At the PBEsol+DMFT level, Ta5Nb3 (P4/mmm) shows an electronic heat capacity coefficient γ of 29.280 mJ/(mol K²).
At the PBEsol+DMFT level, BaLa2Co (R3m) shows an electronic heat capacity coefficient γ of 9.380 mJ/(mol K²).
At the PBEsol+DMFT level, tetragonal CoPd2Zn (No. 99) (+0.75% equibiaxial strain in (001)) shows an electronic heat capacity coefficient γ of 57.04 mJ/(mol K²).
According to PBEsol+DMFT, tetragonal NbFePt2 (No. 123) (at the lattice parameters of NbZnPt2) has an electronic heat capacity coefficient γ of 23.376 mJ/(mol K²).